Simulation summary

- Ca4Nb2O9 (No. 14), Nb_i: DD-RSH-CAM (5+/4+) defect level above the top of the valence band 4.24 eV, (5+/4+) defect level below the bottom of the conduction band 2.01 eV, (4+/3+) defect level above the top of the valence band 4.39 eV, (4+/3+) defect level below the bottom of the conduction band 1.86 eV, (3+/2+) defect level above the top of the valence band 4.94 eV, (3+/2+) defect level below the bottom of the conduction band 1.31 eV
- Sr3PtZn2 (No. 62): DFT (r2SCAN) Pt–Zn nearest-neighbor distance 2.60 Å, Sr–Pt nearest-neighbor distance 3.15 Å
- Cu2BeGeS4 (I-42m): r2SCAN+rVV10 G-modulus 44 GPa, Young's modulus (Y) 113 GPa
- Ga5I4Br (No. 79): r2SCAN + spin-orbit coupling r2SCAN+SOC band gap 1.48 eV
- Y3BiRu4O14 (R-3m): DFT (r2SCAN) magnetic moment per atom 0.00 μ_B/atom
- SrPo(BO3)2 (No. 148): DFT (r2SCAN) energy above hull (E_hull) 20 meV atom⁻¹, cohesive energy 5.69 eV atom⁻¹, density ρ 5.21 g/cc, SOC-corrected formation energy -2.279 eV atom⁻¹
- SrNbO3 (No. 62): RPBE (remark: +2.22 eV and +3.34 eV on other faces) adsorption energy of atomic carbon at the GGA-RPBE level 4.36 eV
- Al (No. 223): DFT (r2SCAN) imaginary part of the interband dielectric function at 0.5 eV 297, imaginary part of the interband dielectric function at 0.75 eV 180, imaginary part of the interband dielectric function at 1 eV 113, imaginary part of the interband dielectric function at 1.25 eV 67, imaginary part of the interband dielectric function at 1.5 eV 34, imaginary part of the interband dielectric function at 2 eV 16
- Cs3NaZn2Sn2 (Pm): DFT (r2SCAN) number of 5p electrons per cesium atom in filled states 6.0, centroid of the occupied Cs 5p PDOS (E_VBM = 0) -10.10 eV, number of 3d electrons per zinc atom in filled states 10, centroid of the occupied Zn 3d PDOS (E_VBM = 0) -7.17 eV, number of 5s electrons per tin atom in filled states 1.7, centroid of the occupied Sn 5s PDOS (E_VBM = 0) -6.46 eV
- TbIrSi (No. 62): DFT (r2SCAN) number of 5d electrons per terbium atom in filled states 2.3, occupied Tb 5d band center relative to the Fermi level -2.88 eV, number of 5d electrons per iridium atom in filled states 8.0, occupied Ir 5d band center relative to the Fermi level -3.20 eV, number of 3p electrons per silicon atom in filled states 2.8, occupied Si 3p band center relative to the Fermi level -3.69 eV
- Ba2ZnAs2 (No. 72): r2SCAN+rVV10 bulk elastic modulus 43 GPa
- Li3PrBi2 (No. 164), free holes: r2SCAN + spin-orbit coupling (remark: The undoped crystal's own electrons and holes change the coefficient by 10 μV/K or more up to 10²⁰ per cm³ at 300 K, up to 10²⁰ at 600 K and up to 10²⁰ at 900 K, and the second set's often at heavier doping and lower temperature too. Those values, of which some even have their sign reversed, hang on the overlap, and on giving electrons and holes the same relaxation time. r2SCAN can close a real gap. In the DFT code and without spin-orbit coupling, HSE06 gives these bands no gap) S at carrier concentration 1e+18 cm⁻³ and T = 600 K -21 μV/K, S at carrier concentration 1e+19 cm⁻³ and T = 600 K -20 μV/K, S at carrier concentration 1e+20 cm⁻³ and T = 600 K -11 μV/K, S at carrier concentration 1e+21 cm⁻³ and T = 600 K 34 μV/K
- InSb2S4Cl (No. 12): r2SCAN+rVV10 and r2SCAN electron polaron coupling constant α 1.33, polaron binding energy E_pol (electron) 34 meV, electron polaron mass 0.48 m₀, valence-band Fröhlich constant 2.02, polaronic binding energy of a hole 52 meV, polaron-renormalised hole mass 1.3 m₀
- CdBeTe2 (Cm): r2SCAN + spin-orbit coupling Seebeck coefficient S of the undoped material at 900 K along the axis of second-highest conductivity -676 μV/K
- Pm-3m KMgF3(110)/P6_3/m Si3N4(10-10) stack: r2SCAN+rVV10 interface separation energy 1.05 J/m^2, shortest distance across the interface 1.68 Å, interface dipole barrier -0.930 eV
- Cu23Sn6 (111) surface (No. 225): DFT (r2SCAN) E_surf 1.10 J/m^2
- SrCo2P4 (I4/mmm): DFT (r2SCAN) bare Drude plasma energy 4.05 eV, lowest bare plasma energy over all polarisations 3.76 eV, energy of the lowest-lying plasmon 16.10 eV, solar-weighted absorptance of an optically thick sample 52 %, T_lum (film thickness 10 nm) 32 %, hyperbolic bandwidth 0.00 eV
- Cu2CdSnTe2Se2 (No. 5): hybrid DFT (HSE06) atomic volume 27.6 Å³/atom
- YIrSn (P-62m): DFT (r2SCAN) bulk elastic modulus 129 GPa
- CaRhPN (P4/nmm): DFT (r2SCAN) worst-axis resistivity scaling figure of merit ρ0 × λ 41.1 ×10⁻¹⁶ Ω m²
- LiAcFeH6 (No. 156), under uniaxial strain of -1.5% in the [0001] direction: B3LYP theoretical lowest direct band-gap energy E_dir 3.118 eV
- RbOsNbO6 (No. 8): DFT (r2SCAN) conduction-band effective mass along b 5.8 m₀, electron effective mass along a 12 m₀, out-of-plane (⊥ ab) electron effective mass m* 35 m₀
- Tl2TcBr5Cl (No. 107): r2SCAN + spin-orbit coupling Cl orbital moment for magnetization along the c axis 0.000 μB, local orbital moment on Cl for spin quantisation along the a axis 0.002 μB
- BaHfBr6 (No. 12): r2SCAN+rVV10 theoretical smallest direct band-gap energy Eg,dir 3.44 eV, theoretical E_gap with SO coupling 3.15 eV
- BiSc3S6 (No. 11): DFT (r2SCAN) centroid of the Bi-projected phonon DOS 67 cm^-1, centroid of the Sc-projected phonon DOS 198 cm^-1, centroid of the S-projected phonon DOS 232 cm^-1
- BaNi2In (Pmma): DFT (r2SCAN) imaginary part of the interband dielectric function at 0.5 eV 55, imaginary part of the interband dielectric function at 0.75 eV 43, imaginary part of the interband dielectric function at 1 eV 27, imaginary part of the interband dielectric function at 1.25 eV 20, imaginary part of the interband dielectric function at 1.5 eV 17, imaginary part of the interband dielectric function at 2 eV 14
- Ti5Si3 (P63/mcm), Nb substituting for Ti (8-fold site), 1 in 30: PET-OMAD-S (machine-learned potential) substitution energy 0.21 eV
- PbCd4S5 (No. 44): DFT (r2SCAN) atomic volume 27.2 Å³/atom
- Ga2O3 (No. 194): DFT (r2SCAN) number of 4s electrons per gallium atom in filled states 0.5, centroid of the occupied Ga 4s PDOS (E_VBM = 0) -5.56 eV, number of 4p electrons per gallium atom in filled states 0.7, centroid of the occupied Ga 4p PDOS (E_VBM = 0) -3.42 eV, number of 2p electrons per oxygen atom in filled states 4.9, centroid of the occupied O 2p PDOS (E_VBM = 0) -2.41 eV
- Ir (No. 166): DFT (r2SCAN) Fermi-level DOS projected onto Ir 5d orbitals (per eV per Ir atom) 0.76
- CuGaAlO3(OH) (Pmn21): r2SCAN+D4 magnetic moment per atom 0.00 μ_B/atom
- BiGeTe3 (0001) surface (No. 162): r2SCAN+D4 E_vac − E_VBM 5.26 eV